First-principles data

formula	symmetry	functional	bulk elastic modulus [GPa]
RbLiZnF6	P312	vdW-DF-C09	28